{"formula": "Ti5Ta2Nb5", "sg": "C2/m", "xc": "DFT (r2SCAN)", "density [g/cm³]": 8.34, "energy above competing phases [meV/atom]": 44, "cohesive energy [eV/atom]": 5.92, "states at Fermi level [per eV per atom]": 1.35}
{"formula": "Co2HfGa", "sg": "No. 225", "xc": "DFT (r2SCAN)", "density [g/cm³]": 11.14, "energy above competing phases [meV/atom]": -72, "cohesive energy [eV/atom]": 5.12, "states at Fermi level [per eV per atom]": 0.24}
{"formula": "Hf3Ti2NbN6", "sg": "C2/m", "xc": "DFT (r2SCAN)", "density [g/cm³]": 10.33, "energy above competing phases [meV/atom]": 55, "cohesive energy [eV/atom]": 7.08, "states at Fermi level [per eV per atom]": 0.37}
{"formula": "Nb7Ru", "sg": "Im-3m", "xc": "DFT (PBEsol)", "density [g/cm³]": 9.256, "mean distance to the nearest neighbour [Å]": 2.797, "lattice constant a [Å]": 6.460, "mean distance from the Nb site to its 8 nearest neighbours [Å]": 2.797}
{"formula": "Ti3WN6", "sg": "No. 12", "xc": "DFT (r2SCAN)", "density [g/cm³]": 5.23, "cohesive energy [eV/atom]": 6.34}
{"formula": "Fe2Co3Ge", "sg": "No. 164", "xc": "DFT (r2SCAN)", "density [g/cm³]": 8.61, "energy above competing phases [meV/atom]": 5, "cohesive energy [eV/atom]": 4.77, "states at Fermi level [per eV per atom]": 0.17}
{"formula": "amorphous Zn-doped In2O3 (19 cation % Zn)", "xc": "r2SCAN+rVV10", "remark": "a learned potential made the glass", "density [g/cm³]": 6.741, "Young's modulus [GPa]": 110.844, "mean coordination of the cations": 5.389, "mean bond length [Å]": 2.139, "formation energy [eV/atom]": -1.743}
{"formula": "K2Sb2Te3", "sg": "No. 166", "xc": "rev-vdW-DF2", "density [g/cm³]": 4.06, "energy above competing phases [meV/atom]": 280, "states at Fermi level [per eV per atom]": 0.75}
{"formula": "Ti4CuC2S", "sg": "No. 187", "xc": "DFT (r2SCAN)", "density [g/cm³]": 5.08}
{"formula": "SrAgZn2F8", "sg": "No. 82", "xc": "DFT (r2SCAN)", "density [g/cm³]": 4.95}
{"formula": "LiMn9Ge8Te18", "sg": "Cmmm", "xc": "DFT (r2SCAN)", "density [g/cm³]": 5.52, "energy above competing phases [meV/atom]": 62, "cohesive energy [eV/atom]": 3.17, "states at Fermi level [per eV per atom]": 0.18}
{"formula": "Hf2AlSi2", "sg": "P4/mbm", "xc": "DFT (r2SCAN)", "density [g/cm³]": 8.80, "energy above competing phases [meV/atom]": 115, "cohesive energy [eV/atom]": 5.70, "states at Fermi level [per eV per atom]": 0.62}
{"formula": "Ba2Pd3Ga", "sg": "No. 25", "xc": "DFT (r2SCAN)", "density [g/cm³]": 6.957, "mean distance to the nearest neighbour [Å]": 2.792, "lattice constant a [Å]": 4.397, "lattice constant b [Å]": 4.553, "lattice constant c [Å]": 7.913, "mean distance from the Pd site to its 3 nearest neighbours [Å]": 2.632}
{"formula": "CsB4O6", "sg": "No. 148", "xc": "DFT (r2SCAN)", "density [g/cm³]": 3.14, "energy above competing phases [meV/atom]": 79, "cohesive energy [eV/atom]": 6.30}
{"formula": "cubic MoC", "sg": "No. 225", "xc": "DFT (r2SCAN)", "density [g/cm³]": 8.65, "cohesive energy [eV/atom]": 6.46, "states at Fermi level [per eV per atom]": 0.582, "experiment": "density 9.15 g/cm³ (fcc)"}
{"formula": "CuCrRhSe4", "sg": "Imma", "xc": "DFT (r2SCAN)", "density [g/cm³]": 6.45, "energy above competing phases [meV/atom]": 7, "cohesive energy [eV/atom]": 3.86, "states at Fermi level [per eV per atom]": 0.42}